First-principles data

1. IrMn2Hf3 (space group No. 123): r2SCAN meta-GGA hull distance 129 meV per atom, energy of cohesion 5.82 eV/atom, electronic density of states at the Fermi level N(EF) 0.60 per eV per atom, bare Sommerfeld coefficient 8.46 mJ/(mol K²), ρ 14.34 g/cc, spin-orbit-corrected formation energy per atom -0.383 eV/atom
2. Au4MgY2Ca (space group No. 166): r2SCAN meta-GGA hull distance 29 meV per atom, energy of cohesion 4.05 eV/atom, electronic density of states at the Fermi level N(EF) 0.51 per eV per atom, bare Sommerfeld coefficient 9.60 mJ/(mol K²), ρ 9.84 g/cc, spin-orbit-corrected formation energy per atom -0.853 eV/atom
3. ordered CoZnSn0.5Si0.5 (space group No. 38): PBEsol+DMFT electronic specific heat coefficient 5.736 mJ/(mol K²)
4. NiGe2 (space group No. 58): r2SCAN meta-GGA hull distance 109 meV per atom, energy of cohesion 4.20 eV/atom, electronic density of states at the Fermi level N(EF) 0.35 per eV per atom, bare Sommerfeld coefficient 2.43 mJ/(mol K²), ρ 7.37 g/cc
5. Nb2VSe6 (space group P-1): r2SCAN+rVV10 hull distance 32 meV per atom, energy of cohesion 4.79 eV/atom, electronic density of states at the Fermi level N(EF) 0.24 per eV per atom, bare Sommerfeld coefficient 5.22 mJ/(mol K²), ρ 5.75 g/cc
6. GaNaTe2 (space group No. 140): r2SCAN+rVV10, quasi-harmonic to first order, at constant pressure, with the electrons' part, if any Cp(300 K) from r2SCAN 100.8 J/(mol K)
7. NiSe (space group No. 164), two-dimensional (2D) nanosheet, 4 monolayers: PBEsol+DMFT electronic specific heat coefficient 5.588 mJ/(mol K²)
8. Rh2Sc2O7 (space group No. 227): r2SCAN meta-GGA hull distance 71 meV per atom, energy of cohesion 5.73 eV/atom, electronic density of states at the Fermi level N(EF) 0.25 per eV per atom, bare Sommerfeld coefficient 6.6 mJ/(mol K²), ρ 5.75 g/cc